## Rb2HgF4 (R3m)
HSE06 results
unit cell volume (hexagonal axes, Z = 3): 461.2 Å³

## YTaGe (P4/nmm)
GAM results
unit cell volume: 126.6 Å³
number of atoms in the cell: 6

## W3TaSi2C6 (P3m1)
GGA-PBEsol results
unit cell volume (Z = 1): 144.5 Å³
volume per atom: 12.04 Å³

## In2GaAlSb2P2 (P1)
r²SCAN results
unit cell volume: 216.2 Å³
number of atoms in the cell: 8
volume per atom: 27.02 Å³

## rock-salt MgO
r²SCAN+U results
unit cell volume (8 atoms): 74.32 Å³

## K4AgAuBr10 (P4mm)
HSE06 results
unit cell volume: 548.8 Å³
number of formula units Z: 1
volume per atom: 34.30 Å³

## Nb2WMo9 (Immm)
GGA-PBEsol results
unit cell volume (24 atoms): 376.1 Å³

## Zr3Ta6C7 (P-31m)
r²SCAN results
unit cell volume (Z = 1): 207.2 Å³

## Au4PbSiP2Sb2 (Amm2)
GGA-PBEsol results
unit cell volume (20 atoms): 457.2 Å³

## MgCdZn2S4 (Cm)
BEEF-vdW results
unit cell volume: 360.9 Å³
number of formula units Z: 2
volume per atom: 22.56 Å³

## NiCuSn2 (P-3m1)
GGA-PBEsol results
unit cell volume (4 atoms): 69.74 Å³

## La3NTe3 (Pnma)
r²SCAN results
unit cell volume: 893.2 Å³
number of atoms in the cell: 28

## Ti3Ag (Pm-3m)
r²SCAN results
unit cell volume: 68.05 Å³
number of atoms in the cell: 4
volume per atom: 17.01 Å³

## Rb3K2AgBr6 (C2/m)
r²SCAN+rVV10 results
unit cell volume: 837.1 Å³
number of formula units Z: 2

## HgBe4Se4Te (Imm2)
PET-OMAD-S (machine-learned potential) results
unit cell volume: 399.1 Å³
number of atoms in the cell: 20

## BeCu2GeTe2Se2 (C2)
OFR2 results
unit cell volume (16 atoms): 359.9 Å³